Crystal	Symmetry	System	Method	Remark	Surface energy σ [J/m2]
Ca5Zn3 intermetallic	#140	(001) surface, half a plane of Zn termination above 2 Ca	r2SCAN	-	0.61
Rh3Pt intermetallic	#139	(100) surface, 9.5 Å film	PBEsol	-	2.72
(11-26) silicon monotelluride surface	#160	-	r2SCAN+D4	-	0.42
(211) A15 trichromium silicide surface	-	no spin	r2SCAN	-	3.20
(10-1) Ba3Ge2S7 surface	#14	-	r2SCAN+rVV10	-	0.57
rubidium sodium phosphide RbNa2P	#225	(100) surface	r2SCAN+rVV10	may be polar	0.74
La8Ir3	R-3	(0001) surface, 8.1 Å film	MACE-MPA-0 (machine-learned potential)	-	0.58
(0001) CsHf2ZrTiN5 surface	#160	-	r2SCAN+rVV10	-	0.21
Pd2AgZn	P4/mmm	(103) surface	r2SCAN	-	1.40
barium platinum germanide BaPtGe	#198	(201) surface	r2SCAN	-	0.87
Fe2CoNi4	R3m	(11-20) surface, 4.9 Å film	PBEsol	-	2.73
SrMg2Ir intermetallic	#63	(001) surface, Mg termination above SrIr	r2SCAN	-	0.80
NaAg2 intermetallic	#227	(100) surface, half a plane of Ag termination above Na	r2SCAN	-	0.69
TiVFe6	P4/mmm	(113) surface	r2SCAN	-	2.54
zinc hafnium titanium nitride Zn2HfTiN4	#7	(102) surface	r2SCAN	-	1.32
Ce2Pt2Cd	P4/mbm	(201) surface, ending in half a plane of Cd over Ce	r2SCAN	-	1.13
(110) indium monoantimonide surface	-	-	r2SCAN	-	0.45
Sc3Zr2Co2 intermetallic	#12	(100) surface, half a plane of Sc termination above Sc and Zr	r2SCAN	-	1.36
cesium mercury oxide Cs6HgO2	#162	(4-1-31) surface	r2SCAN+rVV10	-	0.20
Y3Cu2Al7 intermetallic	#166	(01-18) surface	r2SCAN	-	1.51
Sr2HfS4	Pbam	(021) surface	r2SCAN+rVV10	-	0.66
(100) B2 nickel monoaluminide surface	#221	half a plane of Al termination above Ni	r2SCAN	-	2.51
(110) Pb3SSeTe surface	#11	7.7 Å film	r2SCAN+rVV10	doubtful: it includes the strain energy of another functional's geometry	0.34
Y2IrGa8 intermetallic	#123	(113) surface	r2SCAN	-	1.08
S	R-3	(13-41) surface	r2SCAN+rVV10	-	0.19
BePdI4	Ibam	(210) surface	r2SCAN	-	0.03
silver zinc gallium telluride AgZn2GaTe4	#121	(110) surface	r2SCAN+rVV10	-	0.42
Y2Co2Cu intermetallic	#71	(011) surface	r2SCAN	-	1.42
(114) scheelite-type samarium orthovanadate surface	-	-	r2SCAN	-	1.00
(130) Cs2HgSiTe4 surface	#5	-	r2SCAN+rVV10	-	0.22
(101) yttrium digermanate surface	#11	-	r2SCAN	-	0.96
(001) orthorhombic MnAl6 surface	-	half a plane of Al termination above Al	r2SCAN	-	1.53